PbBi4Te7 in P-3m1, trigonal
functional: r2SCAN+rVV10
energy above hull: 1 meV/atom
cohesive energy: 2.87 eV/atom
density: 7.69 g/cm³
formation energy with spin-orbit coupling: -0.225 eV/atom
expt.: density 7.89 g/cm³ (kochkarite, calculated from X-ray cell), formation enthalpy -253 kJ/mol, or -0.2185 eV/atom (298 K)

RaLaF5 in C2/c, monoclinic
functional: DFT-r2SCAN
energy above hull: 4 meV/atom
cohesive energy: 5.72 eV/atom
density: 6.30 g/cm³
formation energy with spin-orbit coupling: -4.315 eV/atom

Na3Tb2BiS6 in C2/m, monoclinic
functional: DFT-r2SCAN
remark: 4f levels left out
energy above hull: 0.0 meV/atom
density: 4.70 g/cm³
formation energy with spin-orbit coupling: -1.694 eV/atom

LaAg3F12 in R-3c, rhombohedral
functional: DFT-r2SCAN
energy above hull: 39 meV/atom
cohesive energy: 3.40 eV/atom
density: 5.31 g/cm³

Li5Ti2V5O12 in P1, triclinic
functional: r2SCAN+U
energy above hull: 3 meV/atom
density: 4.39 g/cm³

SrCaS2 in P4/mmm
functional: r2SCAN+rVV10
energy above hull: 32 meV/atom
cohesive energy: 5.03 eV/atom
density: 3.17 g/cm³

Ca2ZnP2 in Cmc2_1, orthorhombic
functional: DFT-r2SCAN
energy above hull: 0.0 meV/atom
cohesive energy: 3.64 eV/atom
density: 3.14 g/cm³

P2O3 in P21/c
functional: r2SCAN+rVV10
energy above hull: 167 meV/atom
cohesive energy: 4.78 eV/atom
density: 2.48 g/cm³
expt.: P2O3 (monoclinic, P21/m): density 2.135 g/cm³; P4O6 (P21/m): cohesive energy 4393.7 kJ/mol (298 K)

CaAgZnCl5 in C2/c, monoclinic
functional: r2SCAN+rVV10
energy above hull: 53 meV/atom
cohesive energy: 3.41 eV/atom
density: 3.15 g/cm³

ordered GeSe0.25S0.75 in P-1, triclinic
functional: r2SCAN+rVV10
energy above hull: 27 meV/atom
cohesive energy: 3.78 eV/atom
density: 4.44 g/cm³

Li2Ni3SbO8 in R-3, rhombohedral
functional: r2SCAN+U
energy above hull: 7 meV/atom
density: 5.12 g/cm³
formation energy with spin-orbit coupling: -1.481 eV/atom

Rb2SrNiF6 in Fm-3m, cubic
functional: r2SCAN+U
energy above hull: 39 meV/atom
density: 4.28 g/cm³

LiCuCO3 in Ibca
functional: DFT-r2SCAN
energy above hull: 56 meV/atom
cohesive energy: 5.04 eV/atom
density: 3.41 g/cm³

Ca(N3)2·2H2O in P21/c
functional: r2SCAN+rVV10
energy above hull: 239 meV/atom
cohesive energy: 4.19 eV/atom
density: 2.08 g/cm³

C10H8Br2N2Zn in C2/c, monoclinic
functional: r2SCAN+rVV10
energy above hull: 196 meV/atom
cohesive energy: 4.93 eV/atom
density: 2.20 g/cm³

Cd2OS in I-42d, tetragonal
functional: DFT-r2SCAN
energy above hull: 72 meV/atom
cohesive energy: 2.95 eV/atom
density: 5.59 g/cm³